Simulation summary

| crystal | symmetry | case | method | result |
|---|---|---|---|---|
| CsInHf₇O₁₆ | No. 1 | - | r2SCAN | magnetic moment 0.0 Bohr magnetons per atom |
| Ti4Pd | I4/mmm | Nb substituting for Ti (next to 1 Pd and 13 Ti), 1 in 20 | r2SCAN+SOC | DOS within ~0.4 eV of E_F 1.123 states/eV per atom |
| K₂ZnSi₂O₆ | No. 20 | S_{O} (site 4 of 4), substitution level 1/24 | HSE06 | computed largest spacing between adjacent energy levels near the Fermi level 5.159 eV; computed electronic gap between occupied and empty levels 5.159 eV |
| C₁₈H₂₀N₂NiO₄ | No. 2 | - | r2SCAN+rVV10 | effective mass of electrons 38.00 m_e |